Computed values

Calculations on Ca3Ge2Cl12 (C2/m) with r²SCAN+rVV10 yield a cell volume V of 992.8 Å³ and a number of formula units Z of 2.